Simulation summary

crystal	symmetry	functional	spectral position of the reflectivity minimum [nm]	dip reflectivity R$_{dip}$ [%]
orthorhombic SmZn$_3$	#62	r2SCAN	480	51
tetragonal Mg$_2$Ga$_2$Al	#127	r2SCAN	670	52
hexagonal LaZnSn	#187	r2SCAN	580	45
orthorhombic La$_3$Ge$_7$	#65	r2SCAN	480	52
Hf4Zn	I4/mmm	r2SCAN	460	46
trigonal Rh$_2$Cu	#164	r2SCAN	430	69
orthorhombic BaGa$_2$Sn	#62	r2SCAN	490	54
TiTa2Nb	F-43m	r2SCAN	550	44